Simulation summary

We ran r²SCAN on BaBiO(BO3) (space group No. 12) and found that its mean phonon frequency (Ba) is 94 cm-1, its mean phonon frequency (Bi) is 108 cm-1, its mean phonon frequency (B) is 898 cm-1 and its mean phonon frequency (O) is 424 cm-1. When Na3MnAs2 (space group No. 72) is calculated with r²SCAN (remark: metallic, and in good metals electrons carry most of the heat), the bulk over shear modulus is 2.02, the longitudinal sound speed is 3.38 km/s, the transverse sound speed is 1.85 km/s, the mean sound speed is 2.06 km/s, the Debye temperature is 213 K and the minimum lattice thermal conductivity is 0.47 W/(m K). We ran HSE06 on Pb5SnBr12 (space group C2/m) and found that its calculated band gap is 2.9 eV. When Ca2HfSnN4 (space group No. 10) is calculated with r²SCAN (remark: without LO-TO splitting), the highest zone-center phonon is 632 cm⁻¹.